First-principles data

r2SCAN+rVV10 predicts that Cs3As2Cl9 in P-3m1 has a highest linear electro-optical (Pockels) coefficient of 0.00 pm/V, a largest EO figure of merit n³r of 0.00 pm/V and a max. EO figure of merit n³r/εr (εr parallel to the field) of 0.00 pm/V. r2SCAN and r2SCAN+rVV10 predicts that InScBa2S5 in Cmc2_1 has a highest linear electro-optical (Pockels) coefficient of 2.14 pm/V, a largest EO figure of merit n³r of 28.9 pm/V and a max. EO figure of merit n³r/εr (εr parallel to the field) of 2.19 pm/V. r2SCAN and r2SCAN+rVV10 gives orthorhombic Ga2Se3 a highest linear electro-optical (Pockels) coefficient of 6.10 pm/V, a largest EO figure of merit n³r of 111 pm/V and a max. EO figure of merit n³r/εr (εr parallel to the field) of 10.2 pm/V. r2SCAN and r2SCAN+rVV10 gives AlGaSe3 in Cc a highest linear electro-optical (Pockels) coefficient of 7.76 pm/V, a largest EO figure of merit n³r of 127 pm/V and a max. EO figure of merit n³r/εr (εr parallel to the field) of 12.2 pm/V. r2SCAN and r2SCAN+rVV10 gives Al2ZnTe3Se in P1 a highest linear electro-optical (Pockels) coefficient of 3.89 pm/V, a largest EO figure of merit n³r of 72.2 pm/V and a max. EO figure of merit n³r/εr (εr parallel to the field) of 7.63 pm/V. r²SCAN gives BiCaO3 in R3 a highest linear electro-optical (Pockels) coefficient of 10.4 pm/V, a largest EO figure of merit n³r of 155 pm/V and a max. EO figure of merit n³r/εr (εr parallel to the field) of 7.11 pm/V. r2SCAN and r2SCAN+rVV10 predicts that GaTe in R3m has a highest linear electro-optical (Pockels) coefficient of 2.45 pm/V, a largest EO figure of merit n³r of 69.1 pm/V and a max. EO figure of merit n³r/εr (εr parallel to the field) of 6.04 pm/V.